TlPF6 (space group R-3)
functional: HSE06 hybrid DFT
wavenumber of the lowest-lying optical phonon at the Brillouin zone centre (negative if imaginary): 15.99 cm-1